Computed values

At the r2SCAN with spin-orbit coupling, by independent particles and with the shift to HSE06's gap, at 589 nm level, rhombohedral Ba7Be2O6Te3 (space group R-3m) (gap: HSE06, wavelength: 589, thickness: 500) shows a refractive index at 589 nm, if that lies below the direct gap with spin-orbit coupling of 2.17 and a birefringence at 589 nm, if that lies below the direct gap with spin-orbit coupling of 0.030.